NdCuIn3 [I4mm] | PBEsol+SOC (remark: another spin order may be lower) | magnetic moment per formula unit 3.46 μB
Ba$_{4}$Zr$_{4}$O$_{11}$ [P4/mmm, no. 123] | DFT-r2SCAN | magnetic moment per formula unit 0.00 μB
cadmium selenide (CdSe) [P6$_{3}$/mmc, no. 194] | r²SCAN+rVV10 | magnetic moment per formula unit 0.00 μB
FeCo$_{3}$Ir [C2/m, no. 12] | DFT-r2SCAN | magnetic moment per formula unit 9.49 μB